Simulation summary

DFT (r2SCAN) predicts that BaSrSi4O4N4 (P1) has an E_above_hull of 2 meV atom⁻¹, a cohesive energy per atom of 6.08 eV atom⁻¹ and a density of 4.05 g/cm³.

HSE06+SOC gives mobile electrons in IrSbSe (#29) a maximum power factor divided by relaxation time at 300 K with a Seebeck coefficient magnitude of at least 100 μV/K of 3.1 ×10¹⁰ W/(m K² s) and a maximum power factor divided by relaxation time at 600 K with a Seebeck coefficient magnitude of at least 100 μV/K of 15 ×10¹⁰ W/(m K² s).

DFT (r2SCAN) gives Pt$_9$In$_2$Bi (#123) a shear elastic modulus of 59.3 GPa, an E of 162 GPa, a Poisson's ratio of 0.37, a density of 18.3 g/cm³, an inverse volume compressibility of 207 GPa and a universal anisotropy index A^U of 0.17.

r²SCAN+rVV10 and r²SCAN gives ZnInAlSe$_4$ (#82) a maximum thickness-shear-mode (TSM) coupling coefficient k² of 1.1 %, a max. e31,f (clamped film) of 0.19 C/m² and an energy-harvesting figure of merit FOM_max of 0.42 GPa.

DFT (r2SCAN) gives Sr$_2$PdZn$_3$Ge$_4$ (#115) a n(Pd 4d) per atom summed over filled states of 9.4, a centroid of the occupied Pd 4d PDOS (E$_F$ = 0) of -3.17 eV, a n(Zn 3d) per atom summed over filled states of 9.9, a centroid of the occupied Zn 3d PDOS (E$_F$ = 0) of -7.62 eV, a n(Ge 4s) per atom summed over filled states of 1.7 and a centroid of the occupied Ge 4s PDOS (E$_F$ = 0) of -8.46 eV.

r²SCAN+rVV10 gives I41/a SrWO4(112) on Pnma Ca2Si(001) a work of separation of 1.10 J/m², a shortest interfacial contact distance of 2.25 angstrom and an interfacial dipole shift of 0.283 eV.

DFT (r2SCAN) predicts that the ScNiGa$_2$/Si(110) contact has a specific interface energy γ$_i$ of 0.62 J/m².

hybrid DFT (HSE06) gives lithium incorporated on the strontium sublattice ($\mathrm{Li_{Sr}}$) in Sr$_4$RhTaO$_8$ (#65) (site 4j at 0 0.15 0.5) (remark: further charges may be stable) a (0/-) charge transition level above the VBM of 0.61 eV and a (0/-) charge transition level below the CBM of 2.88 eV.

DFT (r2SCAN) gives Gd3NbO7 (Pnma) (at 300 K) a size of cubic forces relative to harmonic forces in per cent for classical thermal motion of 14, a percent 4-phonon contribution to τ⁻¹ of heat-carrying phonons of 12 and a wave-like tunneling share of κ$_L$ in percent of 29.

r²SCAN+rVV10 gives Sn$_5$GeSe$_6$ (#12) an incompressibility of 56 GPa.

DFT (r2SCAN) gives Ag2CuGaS4 (I-4) an elastic tensor component C$_{11}$ of 84.3 GPa, an elastic tensor component C$_{12}$ of 74.0 GPa, an elastic tensor component C$_{13}$ of 65.8 GPa, an elastic tensor component C$_{33}$ of 77.6 GPa, an elastic tensor component C$_{44}$ of 19.2 GPa and an elastic tensor component C$_{66}$ of 26.4 GPa.

HSE06+D3(BJ) gives LiSeS$_7$ (#8) a calculated bandgap energy of 0.00 eV.